First-principles data

According to vdW-DF3-opt1, Al2 La1 Sc1 in Fm-3m has a volume of the unit cell of 364.1 Å³ and a number of atoms in the cell of 16.

At the r2SCAN+U level, LaCoO3 in R3m shows a cell volume (hexagonal axes) of 212.8 Å³ and a number of atoms in the cell of 15.